DFT-r2SCAN predicts that La5P4S (Immm, No. 71) has a superconducting transition temperature for μ* = 0.10 of 0.00 K and a superconducting transition temperature for μ* = 0.16 of 0.00 K. DFT-r2SCAN predicts that Sc2InS (R-3m) has a superconducting transition temperature for μ* = 0.10 of 0.11 K and a superconducting transition temperature for μ* = 0.16 of 0.00 K. DFT-r2SCAN predicts that BaPd4B (Pnma, No. 62) has a superconducting transition temperature for μ* = 0.10 of 0.00 K and a superconducting transition temperature for μ* = 0.16 of 0.00 K. DFT-r2SCAN gives W3Mo (P4/mmm) a superconducting transition temperature for μ* = 0.10 of 0.10 K and a superconducting transition temperature for μ* = 0.16 of 0.00 K. DFT-r2SCAN predicts that CrB-type molybdenum monoboride has a superconducting transition temperature for μ* = 0.10 of 6.5 K and a superconducting transition temperature for μ* = 0.16 of 2.6 K. PBEsol + SOC predicts that TiTa5Ir2 (P-4m2, No. 115) has a superconducting transition temperature for μ* = 0.10 of 0.15 K and a superconducting transition temperature for μ* = 0.16 of 0.00 K. DFT-r2SCAN gives ScZrAl4 (F-43m, No. 216) a superconducting transition temperature for μ* = 0.10 of 0.00 K and a superconducting transition temperature for μ* = 0.16 of 0.00 K. PBEsol + SOC predicts that CaLa4Te5 (I4/mmm, No. 139) has a superconducting transition temperature for μ* = 0.10 of 0.23 K and a superconducting transition temperature for μ* = 0.16 of 0.00 K. PBEsol + SOC predicts that Sc4Sn2CN (P-3m1, No. 164) has a superconducting transition temperature for μ* = 0.10 of 0.00 K and a superconducting transition temperature for μ* = 0.16 of 0.00 K. DFT-r2SCAN predicts that NiIr8 (I4/mmm, No. 139) has a superconducting transition temperature for μ* = 0.10 of 1.7 K and a superconducting transition temperature for μ* = 0.16 of 0.41 K. PBEsol + SOC gives Li3Hg (Fm-3m, No. 225) a superconducting transition temperature for μ* = 0.10 of 2.8 K and a superconducting transition temperature for μ* = 0.16 of 1.4 K. DFT-r2SCAN predicts that Nb3S2 (I4/mmm, No. 139) has a superconducting transition temperature for μ* = 0.10 of 2.7 K and a superconducting transition temperature for μ* = 0.16 of 0.82 K. PBEsol + SOC gives LaSn (Cmcm, No. 63) a superconducting transition temperature for μ* = 0.10 of 0.00 K and a superconducting transition temperature for μ* = 0.16 of 0.00 K. DFT-r2SCAN predicts that Sc4RuZnGa2 (R-3m, No. 166) has a superconducting transition temperature for μ* = 0.10 of 0.00 K and a superconducting transition temperature for μ* = 0.16 of 0.00 K. DFT-r2SCAN predicts that B2 AuZn has a superconducting transition temperature for μ* = 0.10 of 1.9 K and a superconducting transition temperature for μ* = 0.16 of 0.99 K. DFT-r2SCAN gives CaNiGe2 (Cmcm, No. 63) a superconducting transition temperature for μ* = 0.10 of 0.92 K and a superconducting transition temperature for μ* = 0.16 of 0.17 K.